Computed values

## Cu2Au4Ge (Cmmm)
r2SCAN results
unit-cell volume: 230.9 Å³
number of atoms in the cell: 14
volume per atom: 16.49 Å³

## trigonal In2GaP3 (P3m1)
PBEsol results
unit-cell volume (6 atoms): 143.9 Å³